First-principles data

Within r2SCAN, HfMgPtRh (space group F4̄3m) is found to have a unit-cell volume of 262.7 Å³, a number of formula units Z of 4 and a volume per atom of 16.42 Å³. Pd₃Zr (space group I4/mmm) was studied in r2SCAN, where its unit-cell volume equals 128.9 Å³ and its number of formula units Z equals 2. PrMnSi (space group P4/nmm) was studied in r2SCAN, where its unit-cell volume equals 128.6 Å³ and its number of formula units Z equals 2. AlLa₂O₆Ru (space group Fm3̄m) was studied in LDA, where its unit-cell volume equals 444.1 Å³ and its number of atoms in the cell equals 40. Within PBE, BeZr (space group C2/m) is found to have a unit-cell volume of 195.5 Å³, a number of atoms in the cell of 12 and a volume per atom of 16.29 Å³. Within PBE, Co₂Cu₄PtRu (space group P4mm) is found to have a unit-cell volume of 100.0 Å³, a number of atoms in the cell of 8 and a volume per atom of 12.50 Å³. Within HSE06, In2O3 (space group Pbcn) is found to have a unit-cell volume of 245.2 Å³ and a number of formula units Z of 4. Within HSEsol, AsNO (space group I2₁2₁2₁) is found to have a unit-cell volume of 176.9 Å³, a number of formula units Z of 4 and a volume per atom of 14.74 Å³. BC₃Y₂ (space group Imm2) was studied in PBEsol, where its unit-cell volume equals 119.8 Å³ and its number of atoms in the cell equals 12. Within r2SCAN, Au₄La₅YZn₂ (space group I4mm) is found to have a unit-cell volume (24 atoms) of 625.6 Å³. Within PET-OMat-S (machine-learned potential), argutite (germanium(IV) oxide) is found to have a unit-cell volume of 58.56 Å³ and a number of formula units Z of 2. NaAl(CN2)2 (space group Pnnm) was studied in B3LYP, where its unit-cell volume equals 178.1 Å³ and its number of atoms in the cell equals 16. CdRu₂Y₃ (space group P4/mmm) was studied in GAM, where its unit-cell volume (Z = 1) equals 135.6 Å³. Within MS2, ordered Ga₀.₅In₀.₅Sb (space group C222) is found to have a unit-cell volume of 196.7 Å³ and a number of atoms in the cell of 8. Within PBE+D3, cementite (triiron carbide) is found to have a unit-cell volume of 147.0 Å³ and a number of formula units Z of 4. Within r2SCAN, LaPd4CuSn2 (space group R-3m) is found to have a unit-cell volume (hexagonal axes) of 458.2 Å³ and a number of atoms in the cell of 24. Cs₂Se₃Sn (space group C2/m) was studied in r²SCAN+rVV10, where its unit-cell volume (Z = 4) equals 943.0 Å³ and its volume per atom equals 39.29 Å³. LaNdO3 (space group P3m1) was studied in MACE-MPA-0 (machine-learned potential), where its unit-cell volume (5 atoms) equals 80.36 Å³. Within PBEsol, CoGdSi₃ (space group I4mm) is found to have a unit-cell volume (Z = 2) of 153.6 Å³. B₈Nb₃Zr (space group P6/mmm) was studied in PBEsol, where its unit-cell volume equals 111.8 Å³, its number of atoms in the cell equals 12 and its volume per atom equals 9.321 Å³. Within r²SCAN+rVV10, SbSn₂TeZr₂ (space group P4/nmm) is found to have a unit-cell volume (12 atoms) of 287.5 Å³. As₂LaTi (space group R3̄m) was studied in optB88-vdW, where its unit-cell volume (hexagonal axes, 12 atoms) equals 273.1 Å³. Within PBE, rock-salt zirconium(III) nitride is found to have a unit-cell volume (8 atoms) of 97.00 Å³ and a volume per atom of 12.12 Å³. Within r²SCAN+D4, LiPtTe (space group P3̄m1) is found to have a unit-cell volume (Z = 2) of 123.7 Å³. BaCu2O4 (space group I41/a) was studied in HSE06, where its unit-cell volume (28 atoms) equals 369.9 Å³ and its volume per atom equals 13.21 Å³. CaHf₄N₅ (space group R3̄m) was studied in r2SCAN, where its unit-cell volume (hexagonal axes, Z = 3) equals 363.0 Å³. Within rev-vdW-DF2, Pd3WSSe4 (space group P3m1) is found to have a unit-cell volume of 179.2 Å³ and a number of formula units Z of 1. ScZr2Cu4Si4 (space group Immm) was studied in r2SCAN, where its unit-cell volume equals 328.2 Å³ and its number of formula units Z equals 2. Within PBEsol, Ir₂MnV (space group P4/mmm) (remark: doubtful) is found to have a unit-cell volume of 52.16 Å³ and a number of atoms in the cell of 4. Within LDA, AlN₈ScY₆ (space group C2/m) is found to have a unit-cell volume of 413.5 Å³ and a number of formula units Z of 2. Within HSE06, Bi₂F₂HfO₄ (space group I4/mmm) is found to have a unit-cell volume of 237.1 Å³ and a number of atoms in the cell of 18. Within BEEF-vdW, YAlO3 (space group Pnma) is found to have a unit-cell volume of 209.9 Å³ and a number of formula units Z of 4.